## ordered ZrSiSe<sub>0.75</sub>S<sub>0.25</sub> (space group I4mm, tetragonal)
PBEsol results
unit cell volume: 425.4 Å³
number of atoms in the cell: 24

## H<sub>4</sub>NI (space group P4/nmm, tetragonal)
optB88-vdW results
cell volume V: 162.5 Å³
number of atoms in the cell: 12

## SmZrF<sub>7</sub> (space group P2<sub>1</sub>, monoclinic)
PBE0 results
unit cell volume (18 atoms): 294.8 Å³

## Zr<sub>3</sub>O (space group R-3c, rhombohedral)
PBEsol results
cell volume V (hexagonal axes): 418.4 Å³
number of atoms in the cell: 24
volume per atom: 17.43 Å³

## LiV<sub>4</sub>O<sub>5</sub> (space group C2/m, monoclinic)
r²SCAN results
volume of the unit cell (20 atoms): 186.4 Å³

## FeSi<sub>2</sub>O<sub>6</sub> (space group C2/c, monoclinic)
r²SCAN+U+rVV10 results
unit cell volume (Z = 8): 853.9 Å³
volume per atom: 11.86 Å³

## Y<sub>3</sub>PdZn<sub>2</sub> (space group P-3m1, trigonal)
r²SCAN+SOC results
unit cell volume: 132.8 Å³
number of formula units Z: 1

## BiNb<sub>5</sub>O<sub>15</sub> (space group P-1, triclinic)
r²SCAN results
cell volume (42 atoms): 517.0 Å³

## tetragonal strontium titanate
PBE results
unit cell volume (20 atoms): 243.6 Å³
volume per atom: 12.18 Å³

## Zr<sub>2</sub>FePtSbAs (space group Cc, monoclinic)
MACE-MPA-0 (machine-learned potential) results
conventional cell volume: 459.3 Å³
number of formula units Z: 4

## Pd<sub>2</sub>Cu<sub>3</sub> (space group P4/mmm, tetragonal)
PET-MAD-S 1.6 (machine-learned potential) results
conventional cell volume: 129.0 Å³
number of atoms in the cell: 10

## Ca<sub>2</sub>AlTaO<sub>6</sub> (space group P4mm, tetragonal)
r²SCAN results
cell volume: 114.1 Å³
number of atoms in the cell: 10

## Ba<sub>2</sub>TiTaO<sub>6</sub> (space group P4/mmm, tetragonal)
PBEsol results
unit cell volume: 131.9 Å³
number of formula units Z: 1
volume per atom: 13.20 Å³

## cadmium silicon arsenide (space group P-4m2, tetragonal)
r²SCAN results
cell volume: 96.30 Å³
number of formula units Z: 1

## NaTaMoO<sub>6</sub> (space group R3, rhombohedral)
r²SCAN results
volume of the unit cell (hexagonal axes): 341.8 Å³
number of formula units Z: 3

## Ba<sub>2</sub>BiCdO<sub>6</sub> (space group R-3, rhombohedral)
r²SCAN+rVV10 results
unit cell volume (hexagonal axes, Z = 3): 457.5 Å³

## YI2 (space group P-3m1)
r²SCAN+rVV10 results
conventional cell volume (Z = 1): 107.2 Å³
volume per atom: 35.73 Å³

## UPO<sub>4</sub>Cl (space group Cmcm, orthorhombic)
r²SCAN results
cell volume V: 436.2 Å³
number of formula units Z: 4

## Sn<sub>3</sub>Ge<sub>2</sub>CPb<sub>2</sub> (space group R3m, rhombohedral)
rev-vdW-DF2 results
unit cell volume (hexagonal axes): 714.3 Å³
number of formula units Z: 3

## YPd<sub>2</sub>Si<sub>2</sub> (space group I4/mmm, tetragonal)
r²SCAN results
conventional cell volume (Z = 2): 169.7 Å³
volume per atom: 16.97 Å³

## HfTi<sub>3</sub>CN (space group Amm2, orthorhombic)
PBE results
unit cell volume (12 atoms): 163.3 Å³

## Mn<sub>2</sub>Ga<sub>5</sub> (space group P4/mbm, tetragonal)
r²SCAN results
volume of the conventional unit cell: 207.9 Å³
number of atoms in the cell: 14

## IrGa<sub>4</sub>Al (space group I4/mcm, tetragonal)
r²SCAN results
cell volume (Z = 4): 398.1 Å³

## ordered Ba<sub>0.5</sub>Ca<sub>0.5</sub>O<sub>2</sub> (space group C2/m, monoclinic)
HSE06 results
unit cell volume (12 atoms): 172.9 Å³

## MgZnSc4Se8 (space group F-43m)
MACE-MPA-0 (machine-learned potential) results
volume of the unit cell: 1396 Å³
number of atoms in the cell: 56

## RbLaS2 (space group R-3m)
PET-MAD-S 1.6 (machine-learned potential) results
conventional cell volume (hexagonal axes, Z = 3): 367.8 Å³

## ZnBi<sub>2</sub>O<sub>6</sub> (space group Pmn2<sub>1</sub>, orthorhombic)
MACE-MPA-0 (machine-learned potential) results
volume of the unit cell (Z = 2): 254.2 Å³

## Ca2ThNpN4 (space group P2/m)
r²SCAN results
cell volume: 128.6 Å³
number of formula units Z: 1

## GaAl3As3Sb (space group P3m1)
SevenNet-0+D3(BJ) (machine-learned potential) results
unit cell volume: 194.0 Å³
number of formula units Z: 1

## 2H-CuGaO2 (space group P63/mmc)
SevenNet-l3i5 (machine-learned potential) results
cell volume V (8 atoms): 90.80 Å³

## chalcopyrite silver aluminum selenide (space group I-42d, tetragonal)
PBEsol results
cell volume: 385.2 Å³
number of atoms in the cell: 16
volume per atom: 24.08 Å³

## Mn<sub>3</sub>B<sub>4</sub> (space group Immm, orthorhombic)
optB88-vdW results
cell volume: 111.9 Å³
number of atoms in the cell: 14
volume per atom: 7.990 Å³